GGA-PBEsol predicts that LaPd$_{4}$Ag intermetallic in F$\bar{4}$3m, cubic has a cell volume V of 427.5 Å³ and a number of formula units Z of 4.

r2SCAN+U predicts that InWO$_{4}$ (indium tungsten oxide) in P2/c, monoclinic has a unit cell volume of 143.6 Å³ and a number of atoms in the cell of 12.

r²SCAN predicts that LiMn$_{3}$N (lithium manganese nitride) in Pm$\bar{3}$m, cubic has a volume of the conventional unit cell (5 atoms) of 62.60 Å³.

GGA-PBEsol gives CuNb$_{3}$O$_{8}$ (copper niobium oxide) in P2$_{1}$/c, monoclinic a unit cell volume (48 atoms) of 546.7 Å³.

PET-OMat-S (machine-learned potential) gives Ni$_{2}$Ag$_{2}$Zn intermetallic in I4/mmm, tetragonal a unit-cell volume of 140.0 Å³, a number of atoms in the cell of 10 and a volume per atom of 14.00 Å³.

HSE gives Sm$_{2}$ScTaO$_{7}$ (samarium scandium tantalum oxide) in Imma, orthorhombic a cell volume of 573.8 Å³ and a number of atoms in the cell of 44.

r2SCAN+rVV10 gives TcGa31Sn7Sb16AsTe8 in Cm a cell volume of 3668 Å³, a number of formula units Z of 2 and a volume per atom of 28.66 Å³.

r²SCAN gives CdHg$_{2}$Te$_{3}$ (cadmium mercury telluride) in P3m1, trigonal a unit cell volume of 212.9 Å³ and a number of formula units Z of 1.

r2SCAN+rVV10 predicts that Ca$_{3}$MgSi$_{2}$ (calcium magnesium silicide) in Pmn2$_{1}$, orthorhombic has a volume of the conventional unit cell of 300.4 Å³ and a number of formula units Z of 2.

r2SCAN+rVV10 gives La$_{2}$Te$_{4}$SeS in Amm2, orthorhombic a conventional cell volume of 468.5 Å³ and a number of atoms in the cell of 16.

rev-vdW-DF2 predicts that SnPt$_{4}$S$_{7}$Se$_{3}$ in P3m1, trigonal has a volume of the conventional unit cell (15 atoms) of 297.6 Å³.

r²SCAN predicts that ZrSiO$_{4}$ in F$\bar{4}$3m, cubic has a volume of the unit cell of 559.5 Å³ and a number of atoms in the cell of 24.

GGA-PBEsol predicts that ordered PbSe$_{0.75}$Te$_{0.25}$ in P4/mmm, tetragonal has a volume of the conventional unit cell (8 atoms) of 237.9 Å³.

r²SCAN gives Co4GeSi3 in R3 a unit cell volume (hexagonal axes) of 263.2 Å³ and a number of formula units Z of 3.

GGA-PBE predicts that B2NSb in R3m has a cell volume (hexagonal axes, 12 atoms) of 149.3 Å³.

GGA-PBEsol gives Cs$_{3}$IrF$_{6}$ (cesium iridium fluoride) in C2/m, monoclinic a volume of the unit cell of 421.3 Å³, a number of formula units Z of 2 and a volume per atom of 21.06 Å³.